DFT results

Formula & Space group & Functional & Result \\
\hline
Rb$_3$(SeO$_4$)$_2$ & C2 & r²SCAN shifted to the HSE06 gap & RI (long-wavelength limit) 1.80; high-frequency relative permittivity 3.23; refractive index at 589 nm 2.86; long-wavelength refractive-index anisotropy 0.451; birefringence at a wavelength of 589 nm 2.625; direct absorption edge (α = 1 μm⁻¹) 2.12 eV \\
zinc cobalt fluoride (ZnCo$_3$F$_8$) & C222 & r²SCAN+U shifted to the HSE06 gap & RI (long-wavelength limit) 1.49; high-frequency relative permittivity 2.23; refractive index at 589 nm 1.51; long-wavelength refractive-index anisotropy 0.037; birefringence at a wavelength of 589 nm 0.038; Abbe value 65 \\